Simulation summary

compound & symmetry & experiment & theory & remark & result \\
\hline
NaLaMgH6 & P3 & - & r2SCAN & - & energy above the convex hull 24 meV per atom; E_coh per atom 2.75 eV per atom; crystal density 3.20 g/cm3 \\
K4H2S & I41/amd & - & r²SCAN+rVV10 & - & energy above the convex hull 39 meV per atom; E_coh per atom 2.32 eV per atom; crystal density 1.65 g/cm3 \\
K2HfTeSe2 & Cmcm & - & r²SCAN+rVV10 & - & energy above the convex hull 0.0 meV per atom; E_coh per atom 4.18 eV per atom; crystal density 4.57 g/cm3; DFT+SOC formation energy -1.436 eV per atom \\
ZnBe2Se3 & Cc & - & r2SCAN & - & energy above the convex hull 14 meV per atom; E_coh per atom 3.67 eV per atom; crystal density 4.69 g/cm3 \\
V2OF4 & C2/c & - & r²SCAN+U & - & energy above the convex hull 68 meV per atom; crystal density 3.93 g/cm3 \\
HgIn2HfBr6 & P1 & - & r²SCAN+rVV10 & - & energy above the convex hull 43 meV per atom; E_coh per atom 3.24 eV per atom; crystal density 5.78 g/cm3; DFT+SOC formation energy -1.063 eV per atom \\
K6FeF12 & R-3 & - & r²SCAN+U & - & energy above the convex hull 45 meV per atom; crystal density 2.47 g/cm3 \\
NaPdSnO4 & Imma & - & r2SCAN & - & energy above the convex hull 83 meV per atom; E_coh per atom 4.18 eV per atom; crystal density 5.63 g/cm3; DFT+SOC formation energy -1.349 eV per atom \\
Fe(TeO3)F & P21/c & - & r²SCAN+U & - & energy above the convex hull 0.0 meV per atom; crystal density 5.15 g/cm3; DFT+SOC formation energy -1.672 eV per atom \\
Li2Sc2NpS6 & C2/m & - & r2SCAN & - & energy above the convex hull 36 meV per atom; E_coh per atom 4.98 eV per atom; crystal density 3.88 g/cm3; DFT+SOC formation energy -1.948 eV per atom \\
In6S7 & P21/m & - & r2SCAN & - & energy above the convex hull 23 meV per atom; E_coh per atom 3.40 eV per atom; crystal density 4.98 g/cm3 \\
Cs2HgBrCl3 & Immm & - & r²SCAN+rVV10 & - & energy above the convex hull 25 meV per atom; E_coh per atom 2.75 eV per atom; crystal density 4.36 g/cm3; DFT+SOC formation energy -1.646 eV per atom \\
C28H28N2O8 & P-1 & - & r²SCAN+rVV10 & - & energy above the convex hull 196 meV per atom; E_coh per atom 5.02 eV per atom; crystal density 1.41 g/cm3 \\
Nd2Si2O7 & P21/c & density 5.01 g/cm³ (type G (pseudo-orthorhombic, P21/n), powder, 293 K, pycnometer) & r2SCAN & 4f levels left out & energy above the convex hull 0.0 meV per atom; crystal density 5.55 g/cm3 \\
KRhPbH6 & F-43m & - & r2SCAN & - & energy above the convex hull 52 meV per atom; E_coh per atom 2.72 eV per atom; crystal density 5.22 g/cm3; DFT+SOC formation energy -0.119 eV per atom \\
KBa4(BO3)3 & Ama2 & - & r2SCAN & - & energy above the convex hull 0.0 meV per atom; E_coh per atom 6.05 eV per atom; crystal density 4.75 g/cm3 \\
CaTeO4 & P2/c & - & r2SCAN & - & energy above the convex hull 30 meV per atom; E_coh per atom 4.55 eV per atom; crystal density 4.88 g/cm3; DFT+SOC formation energy -1.921 eV per atom \\
TlAg2GaS4 & I-4 & - & r2SCAN & - & energy above the convex hull 16 meV per atom; E_coh per atom 3.24 eV per atom; crystal density 5.44 g/cm3; DFT+SOC formation energy -0.422 eV per atom \\
Ba2SiS4 & Ama2 & Ba2SiS4 (orthorhombic, Pnma): density 3.93 g/cm³ (X-ray density) & r²SCAN+rVV10 & - & energy above the convex hull 71 meV per atom; E_coh per atom 4.93 eV per atom; crystal density 3.65 g/cm3 \\
C8H10CdClN5O2S2 & P21 & - & r²SCAN+rVV10 & - & energy above the convex hull 170 meV per atom; E_coh per atom 4.57 eV per atom; crystal density 2.23 g/cm3 \\
Li2TlI2Br & P-4m2 & - & r²SCAN+rVV10 & - & energy above the convex hull 24 meV per atom; E_coh per atom 2.91 eV per atom; crystal density 4.93 g/cm3; DFT+SOC formation energy -1.214 eV per atom \\
Cs3PbMn2Br9 & P-3m1 & - & r²SCAN+U+rVV10 & - & energy above the convex hull 26 meV per atom; crystal density 4.69 g/cm3; DFT+SOC formation energy -1.545 eV per atom \\
KNaThCl6 & P-31c & - & r²SCAN+rVV10 & - & energy above the convex hull 47 meV per atom; E_coh per atom 4.22 eV per atom; crystal density 2.98 g/cm3; DFT+SOC formation energy -2.411 eV per atom \\
ordered Bi2TeO8ICl & Cc & - & r2SCAN & - & energy above the convex hull 0.0 meV per atom; E_coh per atom 3.46 eV per atom; crystal density 6.45 g/cm3; DFT+SOC formation energy -0.903 eV per atom \\